Calculated properties

| Formula | Symmetry | Functional | Remark | Energy above hull [meV/atom] | Density [g/cm³] |
|---|---|---|---|---|---|
| RbNdS2 | R-3m | r²SCAN+rVV10 | 4f levels left out | 0.0 | 4.20 |